{"formula": "SiSn", "sg": "Cm", "xc": "r2SCAN+SOC", "density of states within about 0.2 eV of the Fermi energy [states/eV per atom]": 0.031}
{"formula": "orthorhombic GeSi3", "sg": "Pmmn", "case": "+1.5% biaxial strain in the (001) plane", "xc": "MACE-MPA-0 (machine-learned potential)", "average volume per atom [A^3/atom]": 21.4}
{"formula": "Tl(0001) on CaF2(110) (fluorite structure)", "xc": "r2SCAN+rVV10 with HSE06 band edges", "electron barrier height [eV]": 3.73}
{"formula": "hexagonal Ga3Pd2Pr(21-30) surface", "sg": "P6/mmm", "xc": "r2SCAN", "surface energy per unit area [J/m²]": 1.25}
{"formula": "monoclinic In3Ni2La3", "sg": "C2/m", "xc": "r2SCAN", "interband contribution to ε2 at 3 eV": 12, "interband contribution to ε2 at 5 eV": 6.6}
{"formula": "hexagonal In4Mg6Ca", "sg": "P-6m2", "case": "neutral V_In (6-fold site), 33-atom cell, from the pure elements", "xc": "r2SCAN", "formation energy E_f [eV]": 0.97}
{"formula": "MgZn3O4", "sg": "Cm", "case": "interstitial Mg", "xc": "HSE06", "remark": "further charges may be stable", "double donor level (+2/+1) above Ev [eV]": 2.85, "double donor level (+2/+1) below Ec [eV]": 0.22, "donor level (+1/0) above Ev [eV]": 3.02, "donor level (+1/0) below Ec [eV]": 0.05}
{"formula": "Fe3(BO3)F3", "sg": "P63/m", "xc": "r2SCAN+U", "TN [K]": 29, "mean-field transition temperature TMF [K]": 49, "Curie-Weiss temperature θCW [K]": -45, "bandwidth of spin-wave excitations [meV]": 8.0, "maximum magnon propagation speed [km s⁻¹]": 1.9, "velocity of the slowest spin waves [km s⁻¹]": 1.2}
{"formula": "Cs3La3Te2S4", "sg": "P1", "xc": "vdW-DF", "remark": "doubtful", "electron effective mass [m_0]": 0.80}
{"formula": "VOSe", "sg": "P1", "xc": "r2SCAN+rVV10", "formation energy per atom [eV/atom]": -1.71}
{"formula": "trigonal Pt3NbS3Se5", "sg": "P3m1", "xc": "HSE06+D3(BJ)", "computed bandgap energy [eV]": 0.00}
{"formula": "tetragonal CaSrSb", "sg": "I4/mmm", "xc": "r2SCAN", "explicit (electron-phonon) part of the temperature derivative of the energy gap at room temperature [meV/K]": -0.23, "fixed-lattice el-ph contribution to ΔEg(ZPR) [meV]": -45, "explicit electron-phonon contribution to the Eg shift at room temperature (zero-point plus thermal) [meV]": -95}